Simulation summary

monolayer MoSSe (Se side down) on ZrN(100); r2SCAN+rVV10; work per unit area to rigidly separate the interface: 1.03 J/m²; equilibrium interlayer distance deq: 3.00 Å; contact work function: 2.16 eV; change in vacuum level upon adsorption of the 2D material: 2.53 eV
1L GaTe/Pt (100); r2SCAN+rVV10; work per unit area to rigidly separate the interface: 1.564 J/m²; equilibrium interlayer distance deq: 2.313 Å; contact work function: 5.820 eV; change in vacuum level upon adsorption of the 2D material: -1.353 eV
1L Sb2Te3/Tl (0001); r2SCAN+rVV10; work per unit area to rigidly separate the interface: 0.518 J/m²; equilibrium interlayer distance deq: 3.00 Å; contact work function: 3.63 eV
monolayer GeSe on ZrTe2; r2SCAN+rVV10; work per unit area to rigidly separate the interface: 0.313 J/m²; equilibrium interlayer distance deq: 3.404 Å; contact work function: 5.024 eV; change in vacuum level upon adsorption of the 2D material: -0.077 eV
1L TiS3/ZrN (100); r2SCAN+rVV10 (remark: the sheet didn't stay whole); work per unit area to rigidly separate the interface: 3.46 J/m²; equilibrium interlayer distance deq: 2.56 Å; contact work function: 2.16 eV; change in vacuum level upon adsorption of the 2D material: 2.80 eV
monolayer GaS on TiC(100); r2SCAN+rVV10; work per unit area to rigidly separate the interface: 0.461 J/m²; equilibrium interlayer distance deq: 2.954 Å; contact work function: 4.636 eV; change in vacuum level upon adsorption of the 2D material: -0.389 eV
1L WSSe (Se side down)/HfN (100); r2SCAN+rVV10; work per unit area to rigidly separate the interface: 0.989 J/m²; equilibrium interlayer distance deq: 2.974 Å; contact work function: 2.236 eV; change in vacuum level upon adsorption of the 2D material: 2.139 eV
1L HfS2/Sn (100); r2SCAN+rVV10; work per unit area to rigidly separate the interface: 0.400 J/m²; equilibrium interlayer distance deq: 3.214 Å; contact work function: 4.196 eV; change in vacuum level upon adsorption of the 2D material: 0.922 eV
1L phosphorene/Ir (100); r2SCAN+rVV10 (remark: the sheet didn't stay whole); work per unit area to rigidly separate the interface: 5.774 J/m²; equilibrium interlayer distance deq: 1.592 Å; contact work function: 5.733 eV; change in vacuum level upon adsorption of the 2D material: -1.794 eV
1L h-BN/W (110); r2SCAN+rVV10; work per unit area to rigidly separate the interface: 1.886 J/m²; contact work function: 5.077 eV; change in vacuum level upon adsorption of the 2D material: -1.255 eV
monolayer SnS2 on Pb(111); r2SCAN+rVV10; work per unit area to rigidly separate the interface: 0.508 J/m²; equilibrium interlayer distance deq: 2.99 Å; contact work function: 3.89 eV; change in vacuum level upon adsorption of the 2D material: 1.21 eV
monolayer WSe2 on Ni(100); r2SCAN+rVV10; work per unit area to rigidly separate the interface: 1.23 J/m²; equilibrium interlayer distance deq: 2.23 Å; contact work function: 5.08 eV; change in vacuum level upon adsorption of the 2D material: -0.787 eV
1L MoTe2/Mg (10-10); r2SCAN+rVV10; work per unit area to rigidly separate the interface: 0.517 J/m²; equilibrium interlayer distance deq: 2.879 Å; contact work function: 3.795 eV
1L InSe/Pb (111); r2SCAN+rVV10; work per unit area to rigidly separate the interface: 0.352 J/m²; equilibrium interlayer distance deq: 3.324 Å; contact work function: 3.791 eV; change in vacuum level upon adsorption of the 2D material: 0.388 eV
1L SnSe2/ZrSiS; r2SCAN+rVV10; work per unit area to rigidly separate the interface: 0.262 J/m²; equilibrium interlayer distance deq: 3.327 Å; contact work function: 4.818 eV; change in vacuum level upon adsorption of the 2D material: 0.444 eV
1L ZrSe2/Ti (10-11); r2SCAN+rVV10 (remark: the sheet didn't stay whole); work per unit area to rigidly separate the interface: 2.616 J/m²; equilibrium interlayer distance deq: 1.797 Å; contact work function: 4.166 eV; change in vacuum level upon adsorption of the 2D material: 0.829 eV